Computed values

Ca-Y-Pt compound CaY$_{3}$Pt$_{8}$ [P3m1, no. 156] / r2SCAN / shear modulus 50.7 GPa / Young's modulus 138 GPa / Poisson ratio 0.36 / density 13.8 g/cm³ / hydrostatic bulk modulus 168 GPa / universal anisotropy index 1.5
EuZnGe [P63/mmc] / r2SCAN+rVV10 / shear modulus 46 GPa / Young's modulus 109 GPa
C18H20N2Se2 [P-1] / r2SCAN+rVV10 / shear modulus 5.4 GPa / Young's modulus 14.0 GPa / Poisson ratio 0.31 / density 1.75 g/cm³ / hydrostatic bulk modulus 11.0 GPa / universal anisotropy index 3.9
FeRhTeO6 [P42nm] / r2SCAN+U / shear modulus 93.7 GPa / Young's modulus 246 GPa / Poisson ratio 0.31 / density 6.49 g/cm³ / hydrostatic bulk modulus 215 GPa / universal anisotropy index 2.3
smirnite (Bi$_{2}$O$_{2}$(TeO$_{3}$)) / r2SCAN / shear modulus 28 GPa / Young's modulus 70 GPa
MgRuAs [Pnma] / r2SCAN / shear modulus 53.8 GPa / Young's modulus 143 GPa / Poisson ratio 0.33 / density 6.89 g/cm³ / hydrostatic bulk modulus 136 GPa / universal anisotropy index 0.45
C$_{6}$H$_{9}$ClN$_{2}$O$_{6}$S [P2$_{1}$, no. 4] / r2SCAN+rVV10 / shear modulus 10.6 GPa / Young's modulus 27.5 GPa / Poisson ratio 0.29 / density 1.89 g/cm³ / hydrostatic bulk modulus 21.3 GPa / universal anisotropy index 0.55
C$_{14}$H$_{20}$N$_{2}$NaO$_{2}$P [Cc, no. 9] / r2SCAN+rVV10 / shear modulus 4.2 GPa / Young's modulus 11.1 GPa / Poisson ratio 0.32 / density 1.32 g/cm³ / hydrostatic bulk modulus 10.2 GPa / universal anisotropy index 0.70